First-principles data

Q: What does GGA-PBEsol give for Ni2Ac2Br in P-6m2?
A: The phonon-limited electrical resistivity at 300 K in the lowest-resistivity direction is 50.62 μΩ cm, the ratio of the largest to the smallest principal resistivity is 8.21, the electron-phonon resistivity at 77 K in the Ziman approximation is 14.83 μΩ cm, the temperature coefficient of resistivity (TCR) due to electron-phonon scattering at 300 K is 0.35 % per K, the Drude relaxation time at 300 K is 9.8 fs and the plasma frequency (PBEsol) is 2.64 eV.